Crystal, Symmetry, Theory, Remark, Total spin moment [μB/formula unit]
Zr2CrZn3, R-3m, DFT-PBEsol, -, 0.00
Zr2Hf2KN5, R-3m, DFT-PBEsol, -, 0.00
RhLaPO, P4/nmm, DFT-r2SCAN, the magnetic order is undecided, 0.4
antifluorite Rb2O, Fm-3m, r2SCAN+rVV10, -, 0.00
HfI2, Pmn2_1, DFT-HSE06, -, 0.00
SbC2H2I3, P4/mmm, r2SCAN+rVV10, -, 0.00
Cu13Ni3, Amm2, DFT-r2SCAN, -, 0.00
In2MnHf2S6, C2/m, DFT-PBEsol, another spin order may be lower, 4.99
ZnCaSi, P6_3/mmc, DFT-r2SCAN, -, 0.00
ScSb3S6, Pnma, r2SCAN+rVV10, -, 0.00
Ga2IrFe2RuTi2, P-4m2, DFT-PBEsol, -, 0.54
HfTi2Tc, Immm, DFT-r2SCAN, -, 0.00